{"compound": "Y2Zn6Al", "space_group": "C2/m", "method": "r2SCAN meta-GGA", "electric field gradient (EFG) V_zz at yttrium nuclei [×10²¹ V/m²]": 2.02, "quadrupole asymmetry parameter for yttrium": 0.86, "electric field gradient (EFG) V_zz at aluminum nuclei [×10²¹ V/m²]": -1.28, "quadrupole asymmetry parameter for aluminum": 0.19, "Al quadrupolar coupling magnitude [MHz]": 4.53, "highest-frequency Al NQR line [MHz]": 1.35}
{"compound": "Ag2AuSn5P6", "space_group": "I-42m, no. 121", "system": "temperature: 900, bands: hse06, carriers: electrons, doping: 19", "method": "phonons at Γ and the response to a field (r²SCAN)", "AMSET input static dielectric constant ε_0": 21.6, "polar phonon effective energy ħω_eff [meV]": 13}
{"compound": "Rh2Ge", "space_group": "Fm-3m", "system": "(100) surface", "method": "r2SCAN meta-GGA", "E_surf [J m-2]": 1.8}
{"compound": "MgMnN2", "space_group": "R-3m, no. 166", "system": "evaluated at temperature T = 300 K", "method": "r2SCAN meta-GGA", "lattice thermal conductivity along the a axis [W m-1 K-1]": 38, "b-direction phonon thermal conductivity k_ph [W m-1 K-1]": 38, "lattice thermal conductivity along the c axis [W m-1 K-1]": 24}
{"compound": "Y6Rh2Al", "space_group": "Immm, no. 71", "method": "r2SCAN meta-GGA", "magnetic moment [μ_B/atom]": 0.0}
{"compound": "Sc4Au6LiCu", "space_group": "I4mm, no. 107", "method": "GGA-PBEsol", "DOS near E_F (about ±0.4 eV) [states/eV per atom]": 0.360, "polycrystalline shear modulus in the Voigt-Reuss-Hill approximation [GPa]": 46.30, "Hill-averaged Young's modulus [GPa]": 122.7, "C11 [GPa]": 219.0, "C12 [GPa]": 34.55, "C13 [GPa]": 83.52}
{"compound": "YCo(CN)6", "space_group": "P63/mmc", "method": "r2SCAN meta-GGA", "E_f [eV atom⁻¹]": -0.1}
{"compound": "Cd2Si2PSbAs2", "space_group": "C2, no. 5", "method": "SevenNet-l3i5 (machine-learned potential)", "mean atomic volume [Å^3/atom]": 25}
{"compound": "Au2InSb", "space_group": "Amm2, no. 38", "system": "121Sb Mössbauer spectrum", "method": "r2SCAN meta-GGA", "δ_IS (Sb, rel. to InSb) [mm/s]": -3.03, "quadrupolar coupling constant at the Sb nucleus [mm/s]": 2.34, "electric field gradient (EFG) V_zz at antimony nuclei [×10²¹ V/m²]": -5.34, "quadrupole asymmetry parameter for antimony": 0.86}
{"compound": "a-HfO2/InAs insulator-semiconductor interface", "method": "r2SCAN meta-GGA", "remark": "a learned potential made the glass; this method failed its lab check", "dielectric film density [g/cc]": 8.912, "gate dielectric optical permittivity ε_opt": 4.128}
{"compound": "Zn2SnGeAs4", "space_group": "I-4, no. 82", "system": "evaluated at temperature T = 300 K", "method": "r2SCAN meta-GGA", "cubic anharmonicity of the forces at classical thermal amplitudes as a percentage of the harmonic term": 17, "percent 4-phonon contribution to τ⁻¹ of heat-carrying phonons": 8, "coherences' conductivity κ_C as a percentage of total lattice thermal conductivity": 1}
{"compound": "Na2PdSe2", "space_group": "Immm, no. 71", "method": "r2SCAN meta-GGA", "hole effective mass along [001] [m0]": 0.97, "m_h* along b [m0]": 0.98, "m*_h,a [m0]": 1.5}
{"compound": "PtSi3As2", "space_group": "P1", "system": "Pt vacancy, site 1a at 0 0 0, in the growth that favours it most", "method": "r²SCAN with HSE06 band edges", "formation energy (charge +2, Fermi level at VBM) [eV]": 3.27, "formation energy (charge +1, Fermi level at VBM) [eV]": 3.42, "formation energy (charge 0, Fermi level at VBM) [eV]": 3.08, "formation energy (charge -1, Fermi level at VBM) [eV]": 3.59, "formation energy (charge -2, Fermi level at VBM) [eV]": 4.49}
{"compound": "Tl3CuMn2Cl9", "space_group": "C2/m, no. 12", "method": "r²SCAN+U", "maximum sphere-projected spin moment [μB]": 4.36}
{"compound": "AgCuIn2Te4", "space_group": "I-42m, no. 121", "method": "DFT-LDA", "lowest optical-branch frequency at the BZ center (negative for an imaginary mode) [cm^-1]": 35.02}
{"compound": "PbFI on MoSTe", "method": "HSE06 with r²SCAN's spin-orbit shift", "calculated energy gap of the bottom layer [eV]": 1.490, "calculated energy gap of the top layer [eV]": 2.774}
{"compound": "Sr2PdPtSn4", "space_group": "Amm2, no. 38", "method": "r2SCAN meta-GGA", "palladium 4d occupation number per atom": 9.4, "E_F-referenced center of mass of the occupied Pd 4d partial DOS [eV]": -3.51, "platinum 5d occupation number per atom": 9.1, "E_F-referenced center of mass of the occupied Pt 5d partial DOS [eV]": -3.61, "tin 5s occupation number per atom": 1.6, "E_F-referenced center of mass of the occupied Sn 5s partial DOS [eV]": -7.37}
{"compound": "Mg4Pt2GaSi", "space_group": "P-6m2, no. 187", "method": "r2SCAN meta-GGA", "optical absorption per unit volume of a small spherical particle in water between 400 and 700 nm [μm²/μm³]": 17, "optical absorption per unit volume of a small spherical particle in water between 700 and 1350 nm [μm²/μm³]": 5.4}
{"compound": "Na5InS4", "space_group": "P21/m, no. 11", "method": "r2SCAN meta-GGA", "average volume of sodium atoms by Bader partitioning [Å3]": 10.0, "average volume of indium atoms by Bader partitioning [Å3]": 19.3, "average volume of sulfur atoms by Bader partitioning [Å3]": 40.6}
{"compound": "non-crystalline SiCaAlOxNy (Si:Ca:Al = 73:15:12, O:N = 31:69)", "method": "r²SCAN with HSE06's shift", "remark": "a learned potential made the glass", "calculated optical band gap (Tauc) [eV]": 4.762, "refractive index n at λ = 633 nm": 1.899}
{"compound": "YbAgSb", "space_group": "Pnma, no. 62", "method": "r2SCAN meta-GGA", "average Bader charge of Yb [e]": 1.37, "average Bader charge of Ag [e]": -0.29, "average Bader charge of Sb [e]": -1.09}
{"compound": "Zr2Zn2GaGe", "space_group": "P-6m2, no. 187", "method": "DFT-LDA", "DOS near E_F (about ±0.2 eV) [states/eV per atom]": 0.301}
{"compound": "monazite-type lanthanum orthoarsenate", "space_group": "P21/c, no. 14", "system": "evaluated at temperature T = 300 K", "method": "r2SCAN meta-GGA", "lattice thermal conductivity along the a axis [W m-1 K-1]": 3.0, "b-direction phonon thermal conductivity k_ph [W m-1 K-1]": 2.5, "lattice thermal conductivity along the c axis [W m-1 K-1]": 2.8}
{"compound": "Pt6Co5Si", "space_group": "Cmmm, no. 65", "method": "GGA-PBEsol", "magnetic moment [μ_B/atom]": 0.9}
{"compound": "SrLa2Ta2N6", "space_group": "I4/mmm, no. 139", "method": "r²SCAN + spin-orbit coupling", "remark": "The undoped crystal's own electrons and holes change the coefficient by 10 μV/K or more up to 10¹⁹ per cm³ at 600 K and up to 10²⁰ at 900 K, and the second set's often at heavier doping and lower temperature too. Those values, of which some even have their sign reversed, hang on the gap, and on giving electrons and holes the same relaxation time. r2SCAN usually makes a gap too narrow. HSE06 gives these bands a gap of 0.84 eV", "thermoelectric power of the undoped crystal at 300 K with density-of-states scattering [μV/K]": -486, "thermoelectric power of the undoped crystal at 600 K with density-of-states scattering [μV/K]": -188, "thermoelectric power of the undoped crystal at 900 K with density-of-states scattering [μV/K]": -123}
{"compound": "Sr2Se3", "space_group": "P-1, no. 2", "method": "PET-OMAD-S (machine-learned potential)", "incompressibility [GPa]": 41}
{"compound": "HfTiMo14", "space_group": "Cmmm, no. 65", "method": "r2SCAN meta-GGA", "optical absorption per unit volume of a small spherical particle in water between 400 and 700 nm [μm²/μm³]": 9.8, "optical absorption per unit volume of a small spherical particle in water between 700 and 1350 nm [μm²/μm³]": 3.6}
{"compound": "Ca2NiZn3Ge4", "space_group": "P-4m2, no. 115", "method": "r2SCAN meta-GGA", "nickel 3d occupation number per atom": 9.0, "E_F-referenced center of mass of the occupied Ni 3d partial DOS [eV]": -1.59, "zinc 3d occupation number per atom": 9.9, "E_F-referenced center of mass of the occupied Zn 3d partial DOS [eV]": -7.87, "germanium 4s occupation number per atom": 1.7, "E_F-referenced center of mass of the occupied Ge 4s partial DOS [eV]": -8.72}
{"compound": "WC-terminated W2C(110)/CoAl(110) interface", "method": "r²SCAN+rVV10", "W_sep [J m-2]": 3.83, "work of adhesion (limited to the metal's work of cohesion) [J m-2]": 3.83, "contact angle (CA) [°]": 64.3, "equilibrium interface separation d_eq [Å]": 1.52}
{"compound": "Cs2Ag2SeS", "space_group": "P21/m, no. 11", "method": "r²SCAN+rVV10 shifted to the HSE06 gap", "direct optical absorption onset E_onset at 1 μm⁻¹ [eV]": 3.25, "calculated E_onset − E_g [eV]": 0.29, "direct optical absorption onset E_onset at 10 μm⁻¹ [eV]": 3.67, "direct absorption coefficient at 589 nm [per μm]": 0.00, "ideal solar cell efficiency for a 0.5 μm thick absorber with direct absorption only [%]": 2.6}
{"compound": "Y4CoAl3W4O24", "space_group": "P1, no. 1", "system": "start: r²SCAN", "method": "G0W0@r²SCAN", "smallest direct quasiparticle gap from G0W0 on top of r2SCAN [eV]": 2.88, "E_g,dir − E_g (G0W0 on r2SCAN) [eV]": 0.11}
{"compound": "Ag3BiSe3", "space_group": "R-3, no. 148", "method": "r²SCAN+rVV10", "mean atomic volume [Å^3/atom]": 24}